Calculated properties

With r²SCAN, we obtain for PRh5Ti (P4/mmm, #123) a bulk modulus of 248 GPa.